DFT results

Calculations on Ag2InAlSe4 (space group I-4) with r2SCAN+rVV10 yield a volume of the conventional unit cell of 414.7 Å³ and a number of formula units Z of 2.